Sn5Te6 (C2/m) / Ziman's formula (on r2SCAN's electron-phonon coupling, with PBEsol's spin-orbit correction) / temperature coefficient of the phonon-limited resistivity at 300 K (r2SCAN, with any spin-orbit correction) 0.340 % per K
CrB-type AlHf / Ziman's formula (on r2SCAN's electron-phonon coupling, with PBEsol's spin-orbit correction) / temperature coefficient of the phonon-limited resistivity at 300 K (r2SCAN, with any spin-orbit correction) 0.358 % per K